{"compound": "Hg2MgZnSe4", "space_group": "Fmm2", "method": "r2SCAN", "conventional cell volume (32 atoms) [Å³]": 860.9, "volume per atom [Å³]": 26.90}
{"compound": "In2Ga2BN5", "space_group": "R3m", "method": "PBEsol", "conventional cell volume (hexagonal axes) [Å³]": 356.4, "number of formula units Z": 3}
{"compound": "tetragonal Be2Se4Ti", "space_group": "I-42m, no. 121", "method": "HSE06+D3", "volume of the conventional unit cell (14 atoms) [Å³]": 296.7}
{"compound": "cubic AgAl3", "space_group": "Pm-3m, no. 221", "method": "PBE", "unit-cell volume (Z = 1) [Å³]": 67.76}
{"compound": "TiV2Tc2Co", "space_group": "Pmma", "method": "r2SCAN", "unit-cell volume [Å³]": 162.2, "number of formula units Z": 2}
{"compound": "orthorhombic ordered AlP0.25As0.75", "space_group": "Amm2, no. 38", "method": "PW91", "cell volume V [Å³]": 364.9, "number of atoms in the cell": 16}
{"compound": "monoclinic Cu8Sn3", "space_group": "C2/m, no. 12", "method": "HSE06", "cell volume V [Å³]": 327.2, "number of atoms in the cell": 22}
{"compound": "Cs2AgInBr6", "space_group": "P4/mmm", "method": "PET-OMat-S (machine-learned potential)", "unit cell volume (Z = 1) [Å³]": 359.9, "volume per atom [Å³]": 35.99}
{"compound": "trigonal Cu2ScSe2Te2Y", "space_group": "P3m1, no. 156", "method": "HSE06", "cell volume V (8 atoms) [Å³]": 202.7, "volume per atom [Å³]": 25.34}
{"compound": "monoclinic F2PbTe2Tl", "space_group": "P21/m, no. 11", "method": "r²SCAN+rVV10", "volume of the conventional unit cell (12 atoms) [Å³]": 325.7, "volume per atom [Å³]": 27.14}
{"compound": "monoclinic ordered InP0.8As0.2", "space_group": "Cm, no. 8", "method": "GFN1-xTB (tight binding)", "unit cell volume (20 atoms) [Å³]": 537.3, "volume per atom [Å³]": 26.86}
{"compound": "orthorhombic Ag2Pd", "space_group": "Pnma, no. 62", "method": "r2SCAN", "cell volume (12 atoms) [Å³]": 199.5}